First-principles data

Calculations on Pd2Si3 in P63/mmc with r2SCAN yield a hull distance of 143 meV atom⁻¹, a cohesive energy E_c of 4.71 eV atom⁻¹, a total density of states (TDOS) at E_F of 0.24 per eV per atom, a band value of the electronic specific heat coefficient of 2.90 mJ/(mol K²) and a density of 6.27 g/cm^3.
Calculations on Mg8In3Sn2 in Cmmm with r2SCAN yield a hull distance of 64 meV atom⁻¹, a cohesive energy E_c of 2.24 eV atom⁻¹, a total density of states (TDOS) at E_F of 0.25 per eV per atom, a band value of the electronic specific heat coefficient of 7.5 mJ/(mol K²), a density of 3.95 g/cm^3 and a formation energy with SOC of -0.131 eV atom⁻¹.
Calculations on Ag3Sn with Zn on 2 of 18 Ag sites and Pb on 1 of 6 Sn sites with r2SCAN yield a volume change vs. the unreacted elements of -4.43 %, a Δ_fH of 0.0161 eV/atom and an E(compound) − E(competing phases) of 0.032 eV/atom.
Calculations on amorphous tungsten-zirconium-boron (77 at.% W, 13 at.% Zr and 10 at.% B) with r2SCAN (remark: a learned potential made the glass) yield a S_vib(300 K) of 4.20 k_B per atom and a vibrational zero-point energy of 33.0 meV atom⁻¹.